Simulation summary

formula & symmetry & case & functional & remark & result \\
\hline
monoclinic BiSb$_{3}$Se$_{4}$Te$_{2}$ & Cm, #8 & nanosheet, 2 monolayers & rVV10 & - & surface electron affinity (EA) 5.03 eV \\
(112) orthorhombic Sr$_{7}$GeN$_{6}$ surface & Pbcn, #60 & terminated by 2 Sr (out of Sr$_{3}$N), with SrN (out of Sr$_{3}$N) and Sr beneath, from the bulk band edges & r2SCAN & - & surface electron affinity (EA) 0.50 eV \\
(10$\bar{1}$) monoclinic RuGaCa$_{2}$O$_{6}$ surface & P2$_{1}$/c, #14 & terminated by 2 O, with O beneath, from the bulk band edges & HSE06 & - & surface electron affinity (EA) 4.40 eV \\
As2Te3 & - & sheet & PBEsol+D3 & - & electron affinity (EA) 4.29 eV \\
(100) tetragonal plutonium oxychloride surface & P4/nmm, #129 & 9.8 Å thick film & PBEsol+U+SOC & doubtful: the run may have ended in a false, metastable or unconverged electronic or spin state & surface electron affinity (EA) 1.96 eV \\
(100) orthorhombic RhAsTe surface & Pca2$_{1}$, #29 & 9.2 Å thick film & HSEsol & - & surface electron affinity (EA) 4.78 eV \\
(100) tetragonal ordered Ba$_{0.5}$Sr$_{0.5}$Nb$_{2}$O$_{6}$ surface & P4/mmm, #123 & terminated by half a layer of O, with SrNb$_{2}$O$_{2}$ beneath, from the bulk band edges & HSE06 & - & surface electron affinity (EA) 5.32 eV \\
(201) orthorhombic VAg$_{3}$Se$_{2}$S$_{2}$ surface & Cmm2, #35 & V-terminated, with 2 S beneath, from the bulk band edges & HSE06 & - & surface electron affinity (EA) 3.35 eV \\
(11$\bar{2}$0) rhombohedral TlKO$_{2}$ surface & R$\bar{3}$m, #166 & 5.2 Å thick film & HISS & - & surface electron affinity (EA) 2.38 eV \\
Li2SrGeS4 & I-42m & (100) surface, 9.8 Å film & SOGGA & - & surface electron affinity (EA) 3.98 eV \\
(101) triclinic Te$_{3}$SeO$_{8}$ surface & P$\bar{1}$, #2 & O-terminated, with O, Se, O, Te (out of Te$_{2}$O), TeO (out of Te$_{2}$O), 2 O, O, O and Te beneath, from the bulk band edges & r²SCAN+rVV10 & - & surface electron affinity (EA) 3.35 eV \\
(100) cubic Sr$_{6}$GeO$_{8}$ surface & Fm$\bar{3}$m, #225 & Sr$_{2}$GeO$_{4}$-terminated, with O beneath, from the bulk band edges & HSE06 & - & surface electron affinity (EA) 1.64 eV \\
(110) tetragonal ordered In$_{0.5}$Al$_{0.5}$P surface & I$\bar{4}$2d, #122 & P-terminated, with InAl beneath, from the bulk band edges & HSE06 & - & surface electron affinity (EA) 3.58 eV \\
scheelite-type BaWO4 & I41/a & (101) surface, ending in Ba over O, from the bulk band edges & r2SCAN & - & surface electron affinity (EA) 0.66 eV \\
Ga4Al2AsSb5 & C2 & (100) surface, 6.4 Å film & HSE12s & - & surface electron affinity (EA) 4.64 eV \\
(110) tetragonal ordered Ge$_{0.5}$Si$_{0.5}$S$_{2}$ surface & I$\bar{4}$, #82 & terminated by half a layer of Ge, with S beneath, from the bulk band edges & HSE06 & - & surface electron affinity (EA) 3.63 eV \\
(101) tetragonal rubidium hexachlorotellurate surface & I4/m, #87 & 5.9 Å thick film & LDA & - & surface electron affinity (EA) 3.68 eV \\
(010) orthorhombic AuYBaTeSe$_{2}$ surface & Cmcm, #63 & Ba-terminated, with 2 Se beneath, from the bulk band edges & HSE06 & - & surface electron affinity (EA) 1.18 eV \\
(100) orthorhombic GaInNSb surface & Pmn2$_{1}$, #31 & 7.6 Å thick film & PBEsol & - & surface electron affinity (EA) 4.07 eV \\
(011) orthorhombic SnTi$_{3}$O$_{8}$ surface & Immm, #71 & terminated by 2 O, with TiSn beneath, from the bulk band edges & r2SCAN & - & surface electron affinity (EA) 5.69 eV \\
(001) monoclinic Au$_{2}$MgF$_{8}$ surface & P2$_{1}$/c, #14 & F-terminated, with F and Au beneath, from the bulk band edges & r2SCAN & - & surface electron affinity (EA) 6.84 eV \\
Be(H2PO2)2 & P41212 & (104) surface, ending in H over H4O, from the bulk band edges & HSE06 & - & surface electron affinity (EA) 0.37 eV \\
(001) monoclinic W$_{3}$Ba$_{2}$O$_{10}$ surface & C2/m, #12 & WO$_{2}$-terminated, with 2 O beneath, from the bulk band edges & r²SCAN+U & - & surface electron affinity (EA) 4.84 eV \\
(110) monoclinic Cu$_{2}$Li$_{2}$TeO$_{6}$ surface & C2/m, #12 & O-terminated, with Cu beneath, from the bulk band edges & HSE06 & - & surface electron affinity (EA) 3.20 eV \\